[r2SCAN, harmonic] CuBe₃AlO₅ [R3m]: ratio of upper to lower edge energy of the lowest-energy phonon gap with the r2SCAN meta-GGA (taken as 1 if gapless) = 1, r2SCAN ZPE = 100.6 meV/atom, phonon entropy at 298 K calculated with r2SCAN = 103 J/(mol K)
[PBEsol+DMFT] V₄SnC₂Se [P6̄m2]: electronic specific-heat coefficient γ = 17.696 mJ/(mol K²)